Computed values

We ran r²SCAN+rVV10 on Br₆TaTl (space group C2/c, #15) and found that its hole effective mass at 21° from [101̄] is 1.1 mₑ, its hole eff. mass (b direction) is 1.7 mₑ and its hole effective mass at 16° from [101] is 2.6 mₑ.

We ran DFT (r2SCAN) on Cm2O2(SO4) (space group C2/c) and found that its effective mass of holes in the c direction is 2.5 mₑ and its hole eff. mass (b direction) is 3.1 mₑ.

We ran DFT (r2SCAN) on KSrAsO₄·8H₂O (space group I4₁md, #109) and found that its effective mass of holes in the c direction is 10 mₑ.

When CaFeB14 (space group Imma) is calculated with DFT (r2SCAN), the m_h* (∥ a) is 3.9 mₑ, the effective mass of holes in the c direction is 6.0 mₑ and the hole eff. mass (b direction) is 14 mₑ.

We ran r²SCAN+rVV10 on AsHSe2 (space group P-1) and found that its hole effective mass at 24° from [11̄0] is 0.12 mₑ, its hole eff. mass (24° from a) is 0.36 mₑ and its valence-band hole effective mass at an angle of 14° to c is 1.4 mₑ.

We ran r²SCAN+rVV10 on CsGeRbS₃ (space group C2/m, #12) and found that its hole eff. mass (b direction) is 2.9 mₑ, its hole eff. mass (5° from bc-plane normal) is 4.6 mₑ and its valence-band hole effective mass at an angle of 5° to c is 4.8 mₑ.

When CaGa₆Se₁₀ (space group C2, #5) is calculated with r²SCAN+rVV10, the hole effective mass at 26° from [101̄] is 1.2 mₑ, the hole effective mass at 6° from [101] is 6.7 mₑ and the hole eff. mass (b direction) is 15 mₑ.

We ran r²SCAN+rVV10 on AgInSe₄Si (space group I4̄, #82) and found that its hole effective mass in the ab plane is 1.2 mₑ and its effective mass of holes in the c direction is 2.5 mₑ.

We ran r²SCAN+U on CdO₄V₂ (space group I4₁/a, #88) and found that its hole effective mass in the ab plane is 12 mₑ and its effective mass of holes in the c direction is 5.8 mₑ.

When F₂O₆P₂Pa (space group P3̄m1, #164) is calculated with r²SCAN+rVV10, the effective mass of holes in the c direction is 24 mₑ.

When MgNb₂O₆ (space group P2₁/c, #14) is calculated with DFT (r2SCAN), the effective mass of holes at 4° to the ab-plane normal is 3.5 mₑ, the hole eff. mass (4° from a) is 5.8 mₑ and the hole eff. mass (b direction) is 7.3 mₑ.

When CaCuF₈Hg₂ (space group P1̄, #2) is calculated with DFT (r2SCAN), the m_h* (∥ a) is 4.4 mₑ.

We ran r²SCAN+rVV10 on C₈H₁₈N₂NiP₂S₂ (space group P2₁/c, #14) and found that its m_h* (∥ a) is 0.88 mₑ.

When HIOSr (space group C2/m, #12) is calculated with DFT (r2SCAN), the hole eff. mass (b direction) is 0.51 mₑ, the hole effective mass at 5° from [101̄] is 9.5 mₑ and the effective mass of holes at 22° to the ab-plane normal is 23 mₑ.

We ran r²SCAN+rVV10 on Rb₄Te₁₆Zr₃ (space group C2/c, #15) and found that its hole eff. mass (7° from a) is 0.75 mₑ, its effective mass of holes at 7° to the ab-plane normal is 2.4 mₑ and its hole eff. mass (b direction) is 9.8 mₑ.

We ran DFT (r2SCAN) on NpO₈P₂Rb₂ (space group P3̄, #147) and found that its hole effective mass in the ab plane is 22 mₑ.

When CaCrF₆Li (space group P312, #149) is calculated with r²SCAN+U, the hole effective mass in the ab plane is 36 mₑ and the effective mass of holes in the c direction is 14 mₑ.

We ran DFT (r2SCAN) on HfO₃Pu (space group Pnma, #62) and found that its effective mass of holes in the c direction is 7.1 mₑ and its m_h* (∥ a) is 12 mₑ.

When Li₂O₃Pa (space group Cmmm, #65) is calculated with DFT (r2SCAN), the hole eff. mass (b direction) is 17 mₑ.

When As₂Cl₁₂Cs₄Mn (space group R3̄m, #166) is calculated with r²SCAN+U+rVV10, the hole effective mass in the ab plane is 1.4 mₑ and the effective mass of holes in the c direction is 46 mₑ.

We ran r²SCAN+rVV10 on Br₂Cu₃O₆Se₂ (space group C2/m, #12) and found that its hole effective mass at 9° from [101] is 1.5 mₑ, its hole eff. mass (b direction) is 6.3 mₑ and its hole effective mass at 16° from [101̄] is 13 mₑ.

When Cu₄O₉P₂ (space group Pnma, #62) is calculated with DFT (r2SCAN), the m_h* (∥ a) is 3.9 mₑ, the hole eff. mass (b direction) is 35 mₑ and the effective mass of holes in the c direction is 47 mₑ.

When Br₂Cl₄Rb₂Zr (space group I4/mmm, #139) is calculated with r²SCAN+rVV10, the hole effective mass in the ab plane is 2.5 mₑ and the effective mass of holes in the c direction is 0.97 mₑ.

When PbNp(PO4)2 (space group R-3) is calculated with DFT (r2SCAN), the hole effective mass in the ab plane is 20 mₑ.

When Ho₂N₄PmSm (space group P2/m, #10) is calculated with DFT (r2SCAN), the hole eff. mass (b direction) is 0.46 mₑ, the hole eff. mass (3° from bc-plane normal) is 0.49 mₑ and the valence-band hole effective mass at an angle of 3° to c is 0.50 mₑ.

When C7H8AgN5O3 (space group P-1) is calculated with r²SCAN+rVV10, the m_h* (∥ a) is 3.0 mₑ.

When B₂EuH₈ (space group Pbcn, #60) is calculated with DFT (r2SCAN), the effective mass of holes in the c direction is 22 mₑ and the hole eff. mass (b direction) is 48 mₑ.

We ran r²SCAN+rVV10 on AgInHfTe3 (space group Cmcm) and found that its hole eff. mass (b direction) is 0.23 mₑ, its effective mass of holes in the c direction is 0.39 mₑ and its m_h* (∥ a) is 0.54 mₑ.

We ran DFT (r2SCAN) on CdO₄PbSr (space group P2/m, #10) and found that its hole effective mass at 2° from [101] is 1.9 mₑ, its hole effective mass at 28° from [101̄] is 7.5 mₑ and its hole eff. mass (b direction) is 8.5 mₑ.

When C₉H₁₃NO₄ (space group P2₁, #4) is calculated with r²SCAN+rVV10, the hole eff. mass (b direction) is 14 mₑ and the m_h* (∥ a) is 18 mₑ.

When CsGaBP2O8(OH) (space group P21/c) is calculated with DFT (r2SCAN), the effective mass of holes in the c direction is 4.2 mₑ and the hole eff. mass (b direction) is 38 mₑ.

When Ac₂NpS₆Tl₂ (space group C2/m, #12) is calculated with r²SCAN+rVV10, the hole effective mass at 12° from [101̄] is 0.93 mₑ, the hole effective mass at 13° from [101] is 3.7 mₑ and the hole eff. mass (b direction) is 3.9 mₑ.